monoclinic Na₄ZnO₃ [Cc] by r2SCAN+U, quasi-harmonic to first order, at constant pressure, with the electrons' part, if any => C_P (r²SCAN+U, T = 300 K) 175.2 J/(mol K)